Q: What does MACE-MPA-0 (machine-learned potential) give for BiSbSe₃ [Cm]?
A: The unit-cell volume (Z = 8) is 1274 Å³.

Q: What does PBE give for L21 Rh₂MnSn?
A: The unit-cell volume (16 atoms) is 247.8 Å³.

Task: estimate the HSE06 result for RbAcW₂O₈ [I4̄].
Answer: unit-cell volume (24 atoms) 391.2 Å³

Q: What does HSE06 give for WAs2 [P6422]?
A: The unit-cell volume is 143.7 Å³ and the number of formula units Z is 3.

Task: estimate the PBEsol result for Pd₉Al₂Cd [P3̄m1].
Answer: unit-cell volume (12 atoms) 176.2 Å³

Task: estimate the LDA result for ordered Hf₀.₅Zr₀.₅S₂ [I4̄m2].
Answer: unit-cell volume 262.6 Å³ and number of atoms in the cell 12

Task: estimate the PET-MAD-S 1.6 (machine-learned potential) result for Ga2Al [P4/mmm].
Answer: unit-cell volume 53.62 Å³ and number of atoms in the cell 3

Q: What does r2SCAN+rVV10 give for CdZn₂Se₃ [Cmc2₁]?
A: The unit-cell volume is 582.0 Å³, the number of formula units Z is 4 and the volume per atom is 24.25 Å³.

Q: What does PBEsol give for Zr₂Ru₃PdSi₂Ge [Amm2]?
A: The unit-cell volume (Z = 2) is 273.6 Å³ and the volume per atom is 15.20 Å³.

Task: estimate the r2SCAN+rVV10 result for RuZn16Sn15Sb16As16 [P1].
Answer: unit-cell volume 1763 Å³, number of formula units Z 1 and volume per atom 27.55 Å³

Q: What does r2SCAN+D3(BJ)-ATM give for Na₂ThBrCl₅ [Cm]?
A: The unit-cell volume is 531.6 Å³ and the number of atoms in the cell is 18.

Q: What does r2SCAN give for LiBiTe₂ [R3̄m]?
A: The unit-cell volume (hexagonal axes) is 357.6 Å³ and the number of atoms in the cell is 12.

Q: What does r2SCAN give for InGe [Fd3̄m]?
A: The unit-cell volume is 361.3 Å³, the number of atoms in the cell is 16 and the volume per atom is 22.58 Å³.

Q: What does LDA give for NbNi4Ag [F-43m]?
A: The unit-cell volume (24 atoms) is 285.9 Å³.

Q: What does r2SCAN give for Co₄PdNi₃ [C2/m]?
A: The unit-cell volume (16 atoms) is 180.3 Å³.

Q: What does MACE-MPA-0 (machine-learned potential) give for HfRh₂Pt [P4/mmm]?
A: The unit-cell volume (4 atoms) is 63.04 Å³.